Formula & Symmetry & System & Theory & Remark & Electron effective mass m* [mₑ] \\
\hline
ScIn2N3 & Cmc2_1 & - & PBEsol & - & 0.21 \\
Mg8SeSTe6 & Pm & - & PBEsol & - & 0.18 \\
CsLaBeSe3 & Cmcm & - & r2SCAN+rVV10 & - & 0.75 \\
Cd3SbClI2 & Pm & - & r2SCAN & - & 0.19 \\
Cd5(BO3)3Cl & Cm & - & r2SCAN & - & 0.38 \\
CuRh2O4 & I41/amd & - & HSE06 & - & 2.70 \\
Na4Ac3SbS8 & R-3m & - & r2SCAN+rVV10 & - & 0.46 \\
Na2In2Se3S & C2 & - & r2SCAN+rVV10 & - & 0.26 \\
ZrRuFeSi & F-43m & - & r2SCAN & doubtful & 0.70 \\
Sr2MgBiSb & Cmc21 & - & r2SCAN+rVV10 & - & 0.31 \\
InAlO3 & R3c & -1.5% biaxial strain in the (0001) plane & rev-vdW-DF2 & - & 0.31 \\
Li2SrPbSb2 & P-3m1 & - & r2SCAN+D3(BJ) & - & 0.18 \\
Ag2TeI6 & R-3 & - & rVV10 & doubtful & 0.79 \\
NiGaAtO6 & P-31c & - & r2SCAN+U & - & 0.35 \\
MgPH & C2 & - & r2SCAN & - & 0.52 \\
Ba3Zn3SbAs2H3 & R3 & - & WC & - & 0.20 \\